Calculated properties

| Formula | Space group | Method | Remark | Total magnetic moment per atom [μB per atom] |
|---|---|---|---|---|
| tetragonal CdMnO₃ | No. 140 | TPSS | not the ground state | 0.60 |
| triclinic ordered Sr₀.₅Ca₃.₅Mn₃TiO₁₁ | No. 1 | r²SCAN+U | - | 0.37 |